DFT results

DFT-r2SCAN run on FeRh2Pd (P4/mmm) finished: unit cell volume (Z = 1) = 55.08 Å³
PET-OMat-S (machine-learned potential) run on TaNbO5 (I4mm) finished: unit-cell volume = 272.9 Å³, number of atoms in the cell = 14, volume per atom = 19.49 Å³
r2SCAN+rVV10 run on Pt4Cd3Al (I4/mmm) finished: cell volume (Z = 2) = 258.3 Å³
r2SCAN+U run on Cu2TaNbO6 (C2/m) finished: cell volume V = 551.6 Å³, number of formula units Z = 4
r2SCAN0+SOC run on Ga3Al5As3Sb5 (R3m) finished: cell volume (hexagonal axes, 48 atoms) = 1265 Å³
DFT-PBEsol run on Ca2WPN5 (P2) finished: unit cell volume = 265.9 Å³, number of atoms in the cell = 18
r2SCAN+rVV10 run on Hg2CdZnSeS3 (Cm) finished: cell volume = 392.0 Å³, number of atoms in the cell = 16, volume per atom = 24.50 Å³
SevenNet-l3i5+D3(BJ) (machine-learned potential) run on MgSn2PbO4 (I4mm) finished: cell volume = 288.9 Å³, number of formula units Z = 2